## In₉MgSc₂ (P4/mmm)
r²SCAN results
hull distance: 30 meV per atom
crystal binding energy relative to isolated atoms: 2.88 eV/atom
electronic density of states at the Fermi level N(E_F): 0.45 per eV per atom
γ_band: 12.8 mJ/(mol K²)
D_calc: 6.87 g/cm^3